According to r²SCAN, Mg2In3Sn4 [C2/m] has an elastic stiffness constant C11 of 71.5 GPa, an elastic stiffness constant C12 of 22.8 GPa, an elastic stiffness constant C13 of 29.5 GPa, an elastic stiffness constant C22 of 57.2 GPa, an elastic stiffness constant C23 of 33.9 GPa and an elastic stiffness constant C33 of 34.4 GPa.
According to r²SCAN, LaAuO [R-3m] has a B_0 of 86 GPa.